First-principles data

Q: What does DFT (LDA) give for TlTaO4 (P2/c) (remark: doubtful: it includes the strain energy of another functional's geometry)?
A: The formation enthalpy is -2.3 eV per atom.